Calculated properties

## La3TiBi5 (space group P6_3/mcm, #193)
DFT (PBE) results
unit cell volume (18 atoms): 544.1 Å³